We ran PBEsol on Hf$_{2}$Zr$_{2}$C$_{3}$As in R$\bar{3}$m and found that its conventional cell volume (hexagonal axes) is 338.7 Å³ and its number of atoms in the cell is 24.
When GaInPAs in I$\bar{4}$m2 is calculated with PBEsol, the conventional cell volume (32 atoms) is 768.7 Å³.
We ran MEAM (force field) on Cr3Fe5 in Cmmm and found that its conventional cell volume is 190.0 Å³, its number of atoms in the cell is 16 and its volume per atom is 11.87 Å³.
When KCu$_{4}$AsS$_{4}$ in P2$_{1}$ is calculated with LAK, the conventional cell volume (20 atoms) is 411.4 Å³ and the volume per atom is 20.57 Å³.
We ran r2SCAN on Zn$_{3}$Ga$_{6}$Sn in Cmc2$_{1}$ and found that its conventional cell volume is 749.2 Å³ and its number of atoms in the cell is 40.
When Ba$_{4}$AgZr$_{3}$O$_{12}$ in Im$\bar{3}$m is calculated with r2SCAN, the conventional cell volume (Z = 2) is 584.8 Å³.
We ran r2SCAN on HfP$_{2}$O$_{7}$ in P2$_{1}$2$_{1}$2$_{1}$ and found that its conventional cell volume is 591.2 Å³ and its number of atoms in the cell is 40.
When Th$_{4}$Pa$_{3}$Re$_{3}$ in P6$_{3}$mc is calculated with r2SCAN, the conventional cell volume is 516.6 Å³, the number of formula units Z is 2 and the volume per atom is 25.83 Å³.